DFT results

Crystal & Space group & Case & Functional & Remark & Result & lab value \\
\hline
titanite-type CaSi2O5 & C2/c & evaluated at temperature T = 300 K & r²SCAN & - & phonon frequency below which 50% of the heat is carried for a grain size of 100 nm 142 cm^-1; phonon frequency below which 90% of the heat is carried for a grain size of 100 nm 411 cm^-1 & - \\
TiCu2Te3 & C2/m & - & HSE & - & calculated minimum direct band gap 0.55 eV; calculated fundamental gap including spin–orbit effects 0.32 eV; calculated direct gap E_g,dir with spin-orbit coupling included 0.48 eV & - \\
UO10Cl2 & P-1 & - & HSE & - & calculated minimum direct band gap 4.40 eV; calculated fundamental gap including spin–orbit effects 4.07 eV & - \\
AlPd2MgSr & I-4m2 & - & r²SCAN & - & unscreened Drude plasma frequency ħω_p 5.41 eV; lowest unscreened intraband plasma energy over electric-field directions 4.81 eV; energy of the lowest-lying plasmon 10.51 eV; LSPR quality factor −ε′/ε″ (λ = 633 nm) 1.6; solar-weighted absorptance of an optically thick sample 28 %; visible transmittance T_vis at a film thickness of 10 nm 43 % & - \\
CoRuTa & P6_3/mmc & ε = +3% along [0001], all other strain components zero & MACE-MPA-0 (machine-learned potential) & without LO-TO splitting & highest optical phonon frequency at Γ 226 cm^-1 & - \\
CuSb2 & P-3m1 & - & r2SCAN+rVV10 & - & lightness (L*) 92; CIELAB red-green coordinate a* -1; CIELAB b* (+ yellow, − blue) 3; chroma in the CIE L*a*b* colour space 3 & - \\
stannite copper zinc silicon sulfide & I-42m & - & r²SCAN & - & shear modulus μ 39 GPa; E 101 GPa & - \\
PtKRbSe2 & Imm2 & - & r2SCAN+rVV10 shifted to the HSE06 gap & - & n(0) 2.36; optical dielectric constant 5.58; index of refraction n for 589 nm light 2.56; Δn(λ → ∞) 0.658; birefringence at 589 nm 0.871; direct optical absorption onset E_onset at 1 μm⁻¹ 2.74 eV & - \\
B2 ruthenium monosilicide & - & - & r²SCAN & - & ΔE_f -0.64 eV/atom & RuSi (phase not stated): formation enthalpy -0.438 eV/atom (298 K) \\
SnMnF6 & R-3 & - & r2SCAN+U & - & ΔE_hull 0.0 meV per atom; mass density 4.13 g/cm³; ΔH_f (incl. SOC) -2.847 eV/atom & density 3.99 g/cm³ (LiSbF6 type, from X-ray cell) \\
Li4K2SbAs & Pmm2 & - & r²SCAN & - & mean atomic volume 25.4 Å^3/atom & - \\
K2GeTe4 & P2_1/c & - & r2SCAN+rVV10 & - & n-type DOS effective mass 1.3 m_0; effective density of states at the conduction band edge at 300 K 3.7e+19 cm⁻³; CB1–CB2 separation 0.05 eV; hole eff. mass 1.9 m_0; m_h* (DOS) 3.5 m_0; effective density of states at the valence band edge at 300 K 1.6e+20 cm⁻³ & - \\
TiN (001) deposited on CaCO3 (10−14) (calcite structure) & - & - & r2SCAN+rVV10 & this method failed its lab check & work of separation W_sep 0.86 J/m²; work of adhesion (capped at twice the metal surface energy) 0.86 J/m²; contact angle 121 ° & - \\
MgCaGe (100) & P4/nmm & 13.1 Å thick & LDA & - & surface ionization potential 3.43 eV & - \\
Fe2CuNb3 & P4/mmm & - & PBEsol+DMFT & - & highest long-lived on-site d-electron moment in the paramagnetic (PM) phase 1.075 μ_B; maximum short-time (τ = 0) d-shell moment 1.980 μ_B; mass enhancement m*/m 2.314 & - \\
Sr3AlAs3 & Cmce & As 3d5/2 core level & HSE & - & core-level binding energy referenced to the VBM 38.97 eV & - \\
PdCu2Au9 & P4/mmm & - & r²SCAN & - & DOS at E_F with SOC 0.26 per eV per atom & - \\
FeTiGe2 & P4/nmm & - & r²SCAN & - & max. atomic-sphere spin moment m_s 2.83 μ_B & - \\
Pt3TaCa2Ge4 & P-4m2 & - & r²SCAN & - & average Ca Bader charge 1.45 e; average Ta Bader charge 1.19 e; average Pt Bader charge -1.30 e; average Ge Bader charge -0.04 e & - \\
Ni7CoGe4 & Pm & neutral Ni vacancy (VNi) (site 3 of 7), 24-site supercell, all Δμ = 0 relative to the elemental phases & r2SCAN+rVV10 & - & formation enthalpy 0.54 eV & - \\
PtS (platinum(II) sulfide) & P4_2/m & - & r²SCAN & - & ΔE_f -0.51 eV/atom & PtS (cooperite, P42/mmc): formation enthalpy -81.6 kJ/mol, or -0.423 eV/atom \\
Cu(NH3)2Br & C2/c & - & r2SCAN+rVV10 & - & splitting of the top two valence bands 1.10 eV & - \\
TeS2O8 & C2/c & - & HSE & - & calculated E_g 5.13 eV & - \\
amorphous Fe75B25 & - & - & r²SCAN & a learned potential made the glass & ρ 7.26 g/cm³ & - \\